Simulation summary

Crystal, Symmetry, Theory, Result
triclinic Mg3Ti2O7, P-1, HSEsol, unit cell volume 130.9 Å³; number of formula units Z 1
rhombohedral Ga2SeS, R3m, r2SCAN+D3(BJ), unit cell volume (hexagonal axes) 276.8 Å³; number of formula units Z 3
cubic Nb, Im-3m, DFT (PBEsol), unit cell volume (2 atoms) 34.94 Å³
monoclinic Na2Ga2SeTe3, C2, DFT (PBEsol), unit cell volume (16 atoms) 497.2 Å³